{"compound": "V3WSe8", "space_group": "Cm", "system": "at 300 K", "method": "r2SCAN+rVV10", "median free path (heat carriers) [nm]": 86, "median speed (heat carriers) [km/s]": 2.4, "median lifetime (heat carriers) [ps]": 33}